First-principles data

Task: estimate the r2SCAN meta-GGA result for RuCoY<sub>2</sub> (space group Fm-3m, no. 225).
Answer: Curie–Weiss temperature -390 K

Task: estimate the r2SCAN meta-GGA result for Cr<sub>4</sub>Y<sub>3</sub>LaO<sub>12</sub> (space group Pm, no. 6).
Answer: Curie–Weiss temperature -182 K and spin-wave velocity along the fastest direction 11 km/s

Q: What does r²SCAN+U give for K2Ni2(SO4)3 (space group P213)?
A: The Curie–Weiss temperature is -12 K.

Task: estimate the r²SCAN+rVV10 result for GdPSe2S2 (space group P-1) (remark: Some of its fitted couplings may be false, so none of these values can be relied on).
Answer: Curie–Weiss temperature -1.3 K

Q: What does r²SCAN+rVV10 give for GdKTe<sub>2</sub> (space group R-3m, no. 166)?
A: The Curie–Weiss temperature is -7.7 K.

Experiment gives GdScO3 (Pnma) a Curie-Weiss temperature of -6 K (approximate, Curie-Weiss fit 1.2-80 K, magnetic susceptibility).
Q: What does r2SCAN meta-GGA give for gadolinium scandate (space group P6<sub>3</sub>/mmc, no. 194)?
A: The Curie–Weiss temperature is -23 K.

Task: estimate the r²SCAN+U result for MoWCa<sub>2</sub>O<sub>6</sub> (space group P2<sub>1</sub>/c, no. 14).
Answer: Curie–Weiss temperature -93 K

Task: estimate the r²SCAN+U result for MnP<sub>2</sub>O<sub>7</sub> (space group P-1, no. 2) (remark: Some of its fitted couplings may be false, so none of these values can be relied on).
Answer: Curie–Weiss temperature -8.4 K